DFT results

## a-ZrTiAlOx (Zr:Ti:Al = 56:23:21)
r2SCAN+rVV10 results
remark: a learned potential made the glass; this method failed its lab check; its conductivities tend to be low
κAF at 600 K: 1.29 W m⁻¹ K⁻¹

## a-Ga–Te–S (8 at.% Ga, 80 at.% Te and 12 at.% S)
r2SCAN+rVV10 results
remark: a learned potential made the glass; the alloy has partly unmixed; this method failed its lab check; its conductivities tend to be low
κAF at 600 K: 0.139 W m⁻¹ K⁻¹